DFT results

r2SCAN predicts that YIr<sub>2</sub>Al<sub>2</sub> (space group I4/mmm) has an energy above the hull (EAH) of 72 meV/atom, a cohesive energy per atom of 6.06 eV per atom, a density of states at the Fermi energy of 0.47 per eV per atom, a bare Sommerfeld coefficient of 5.55 mJ/(mol K²), a mass density of 9.82 g/cc and a formation energy E<sub>f</sub> calculated with spin–orbit coupling (SOC) of -0.938 eV per atom.
PBEsol+DMFT predicts that Pd3Au2In2 (space group C2/m) has a Sommerfeld parameter γ of 4.865 mJ/(mol K²).
r2SCAN gives BaSrAu<sub>2</sub> (space group P4/mmm) an energy above the hull (EAH) of 44 meV/atom, a cohesive energy per atom of 3.43 eV per atom, a density of states at the Fermi energy of 0.67 per eV per atom, a bare Sommerfeld coefficient of 6.28 mJ/(mol K²), a mass density of 8.68 g/cc and a formation energy E<sub>f</sub> calculated with spin–orbit coupling (SOC) of -0.750 eV per atom.
r²SCAN+rVV10 predicts that amorphous La39Hf33Zr28 oxynitride with 43% N (remark: a learned potential made the glass) has a phonon entropy at room temperature of 2.74 k_B per atom and a zero-point vibrational energy of 60.2 meV/atom.
r²SCAN+rVV10 gives Ag<sub>2</sub>MgSiSe<sub>4</sub> (space group I-42m) a S<sub>vib</sub>(50 K) of 64.0 J/(mol K), a S<sub>vib</sub>(100 K) of 135.2 J/(mol K), a S<sub>vib</sub>(200 K) of 240.0 J/(mol K), a S<sub>vib</sub>(298 K) of 312.0 J/(mol K), a S<sub>vib</sub>(600 K) of 445.6 J/(mol K) and a S<sub>vib</sub>(1000 K) of 546.4 J/(mol K).
PBEsol+DMFT predicts that V<sub>6</sub>Mo (space group P-1) has a Sommerfeld parameter γ of 32.592 mJ/(mol K²).
r2SCAN gives Pd<sub>6</sub>Pt<sub>5</sub>In (space group Cmmm) an energy above the hull (EAH) of 14 meV/atom, a cohesive energy per atom of 4.80 eV per atom, a density of states at the Fermi energy of 1.23 per eV per atom, a bare Sommerfeld coefficient of 34.7 mJ/(mol K²), a mass density of 15.57 g/cc and a formation energy E<sub>f</sub> calculated with spin–orbit coupling (SOC) of -0.178 eV per atom.
PET-OMAD-S (machine-learned potential) predicts that HfZrCN (space group P4/mmm) has a lowest ω<sub>opt</sub>(Γ) (< 0 if imaginary) of 179.8 cm-1, an average linear thermal expansion coefficient at room temperature of 6.247 ppm/K, a linear thermal expansion coefficient perpendicular to the c axis at room temperature of 6.671 ppm/K, a linear thermal expansion coefficient parallel to the c axis at room temperature of 5.398 ppm/K, a Grüneisen constant γ at room temperature of 1.679 and a C<sub>P</sub>(T = 300 K) of 77.20 J/(mol K).